{"compound": "Na2BeB2O5", "space_group": "C2/c", "system": "T = 300 K", "method": "DFT-r2SCAN", "κ-weighted median phonon group velocity for transport along the least conductive direction [km/s]": 1.8, "median lifetime of phonons carrying heat along the worst-conducting direction [ps]": 3.2}
{"compound": "ScI3", "space_group": "R-3", "system": "T = 600 K", "method": "r2SCAN+rVV10", "κ-weighted median phonon group velocity for transport along the most conductive direction [km/s]": 1.1, "median lifetime of heat-carrying phonons along the direction of highest thermal conductivity [ps]": 5.0}
{"compound": "BaW2O6", "space_group": "C2/m", "system": "T = 300 K", "method": "r2SCAN+U", "κ-weighted median phonon group velocity for transport along the least conductive direction [km/s]": 1.4, "median lifetime of phonons carrying heat along the worst-conducting direction [ps]": 9.7}
{"compound": "Ge2TeS", "space_group": "P21/m", "system": "at 300 K", "method": "DFT-r2SCAN", "κ-weighted median phonon group velocity for transport along the least conductive direction [km/s]": 0.90, "median lifetime of phonons carrying heat along the worst-conducting direction [ps]": 3.5}
{"compound": "KBePO4", "space_group": "Pna21", "system": "T = 300 K", "method": "DFT-r2SCAN", "κ-weighted median phonon group velocity for transport along the least conductive direction [km/s]": 1.3}
{"compound": "BiInS3", "space_group": "P21/m", "system": "T = 300 K", "method": "r2SCAN+rVV10", "κ-weighted median phonon group velocity for transport along the least conductive direction [km/s]": 1.1, "median lifetime of phonons carrying heat along the worst-conducting direction [ps]": 34}
{"compound": "FeBAs2O6", "space_group": "C2/c", "system": "at 300 K", "method": "r2SCAN+U+rVV10", "κ-weighted median phonon group velocity for transport along the least conductive direction [km/s]": 1.2, "median lifetime of phonons carrying heat along the worst-conducting direction [ps]": 9.2}
{"compound": "In4S3", "space_group": "Pnnm", "system": "T = 300 K", "method": "r2SCAN+rVV10", "κ-weighted median phonon group velocity for transport along the most conductive direction [km/s]": 1.1, "median lifetime of heat-carrying phonons along the direction of highest thermal conductivity [ps]": 4.7}
{"compound": "PdSeO4", "space_group": "C2/c", "system": "T = 300 K", "method": "DFT-r2SCAN", "κ-weighted median phonon group velocity for transport along the least conductive direction [km/s]": 1.3, "median lifetime of phonons carrying heat along the worst-conducting direction [ps]": 9.4}
{"compound": "RhSbSe4", "space_group": "C2/m", "system": "T = 300 K", "method": "r2SCAN+rVV10", "κ-weighted median phonon group velocity for transport along the least conductive direction [km/s]": 1.2, "median lifetime of phonons carrying heat along the worst-conducting direction [ps]": 89}
{"compound": "Bi2TeS2", "space_group": "R3m", "system": "T = 300 K", "method": "r2SCAN+rVV10", "κ-weighted median phonon group velocity for transport along the most conductive direction [km/s]": 1.2, "median lifetime of heat-carrying phonons along the direction of highest thermal conductivity [ps]": 18}
{"compound": "SbP5", "space_group": "Cm", "system": "T = 300 K", "method": "r2SCAN+rVV10", "κ-weighted median phonon group velocity for transport along the least conductive direction [km/s]": 0.74, "median lifetime of phonons carrying heat along the worst-conducting direction [ps]": 7.4}
{"compound": "lizardite-1T (Mg3Si2O5(OH)4)", "system": "T = 300 K", "method": "r2SCAN+rVV10", "κ-weighted median phonon group velocity for transport along the least conductive direction [km/s]": 3.7}
{"compound": "O3-type NaCrS2", "space_group": "R-3m", "system": "at 300 K", "method": "DFT-r2SCAN", "κ-weighted median phonon group velocity for transport along the least conductive direction [km/s]": 1.8, "median lifetime of phonons carrying heat along the worst-conducting direction [ps]": 7.0}
{"compound": "Ba2NiZrS5", "space_group": "Cmc21", "system": "T = 300 K", "method": "r2SCAN+rVV10", "κ-weighted median phonon group velocity for transport along the least conductive direction [km/s]": 1.6, "median lifetime of phonons carrying heat along the worst-conducting direction [ps]": 19}
{"compound": "Ge2S3", "space_group": "Pnma", "system": "at 300 K", "method": "r2SCAN+rVV10", "κ-weighted median phonon group velocity for transport along the least conductive direction [km/s]": 1.3, "median lifetime of phonons carrying heat along the worst-conducting direction [ps]": 21}
{"compound": "PbO", "space_group": "Pnma", "system": "T = 300 K", "method": "r2SCAN+rVV10", "κ-weighted median phonon group velocity for transport along the least conductive direction [km/s]": 0.90, "median lifetime of phonons carrying heat along the worst-conducting direction [ps]": 31}
{"compound": "BaAu2SnS4", "space_group": "C2221", "system": "T = 600 K", "method": "r2SCAN+rVV10", "κ-weighted median phonon group velocity for transport along the least conductive direction [km/s]": 0.99, "median lifetime of phonons carrying heat along the worst-conducting direction [ps]": 12}
{"compound": "TbBi2O4Cl", "space_group": "P4/mmm", "system": "T = 300 K", "method": "DFT-r2SCAN", "κ-weighted median phonon group velocity for transport along the least conductive direction [km/s]": 1.2, "median lifetime of phonons carrying heat along the worst-conducting direction [ps]": 25}
{"compound": "SbAs2P", "space_group": "Pm", "system": "T = 600 K", "method": "r2SCAN+rVV10", "κ-weighted median phonon group velocity for transport along the least conductive direction [km/s]": 1.1, "median lifetime of phonons carrying heat along the worst-conducting direction [ps]": 7.7}
{"compound": "AuGaS2", "space_group": "Cc", "system": "T = 600 K", "method": "DFT-r2SCAN", "κ-weighted median phonon group velocity for transport along the most conductive direction [km/s]": 1.6, "median lifetime of heat-carrying phonons along the direction of highest thermal conductivity [ps]": 17}
{"compound": "Li3VO4·6H2O", "space_group": "R3", "system": "T = 300 K", "method": "DFT-r2SCAN", "median velocity of the phonons responsible for heat conduction [km/s]": 2.8}
{"compound": "ordered GeSe0.5S0.5", "space_group": "P21/m", "system": "T = 600 K", "method": "r2SCAN+rVV10", "κ-weighted median phonon group velocity for transport along the most conductive direction [km/s]": 1.7, "median lifetime of heat-carrying phonons along the direction of highest thermal conductivity [ps]": 4.9}
{"compound": "CoMn3O8", "space_group": "R-3m", "system": "T = 600 K", "method": "r2SCAN+U+rVV10", "κ-weighted median phonon group velocity for transport along the least conductive direction [km/s]": 1.7, "median lifetime of phonons carrying heat along the worst-conducting direction [ps]": 17}
{"compound": "Ca3Sn2S7", "space_group": "P63", "system": "at 300 K", "method": "r2SCAN+rVV10", "κ-weighted median phonon group velocity for transport along the most conductive direction [km/s]": 2.7, "median lifetime of heat-carrying phonons along the direction of highest thermal conductivity [ps]": 14}
{"compound": "PdTe2", "space_group": "P-3m1", "system": "T = 300 K", "method": "r2SCAN+rVV10", "κ-weighted median phonon group velocity for transport along the most conductive direction [km/s]": 1.4, "median lifetime of heat-carrying phonons along the direction of highest thermal conductivity [ps]": 12}
{"compound": "MnVF4", "space_group": "Cmmm", "system": "T = 300 K", "method": "r2SCAN+U", "κ-weighted median phonon group velocity for transport along the least conductive direction [km/s]": 2.2, "median lifetime of phonons carrying heat along the worst-conducting direction [ps]": 5.6}
{"compound": "MnVSbO6", "space_group": "Pbcn", "system": "T = 300 K", "method": "r2SCAN+U", "κ-weighted median phonon group velocity for transport along the least conductive direction [km/s]": 3.1, "median lifetime of phonons carrying heat along the worst-conducting direction [ps]": 24}
{"compound": "LiHgPO4", "space_group": "P-421m", "system": "T = 300 K", "method": "r2SCAN+rVV10", "κ-weighted median phonon group velocity for transport along the least conductive direction [km/s]": 1.4, "median lifetime of phonons carrying heat along the worst-conducting direction [ps]": 44}
{"compound": "ScSbSe3", "space_group": "P21/m", "system": "at 600 K", "method": "r2SCAN+rVV10", "κ-weighted median phonon group velocity for transport along the most conductive direction [km/s]": 1.6, "median lifetime of heat-carrying phonons along the direction of highest thermal conductivity [ps]": 7.7}
{"compound": "K2Pd(SO4)2", "space_group": "P-1", "system": "at 300 K", "method": "DFT-r2SCAN", "κ-weighted median phonon group velocity for transport along the most conductive direction [km/s]": 2.1}
{"compound": "InGeTe3", "space_group": "R-3", "system": "T = 600 K", "method": "r2SCAN+rVV10", "κ-weighted median phonon group velocity for transport along the least conductive direction [km/s]": 1.1, "median lifetime of phonons carrying heat along the worst-conducting direction [ps]": 22}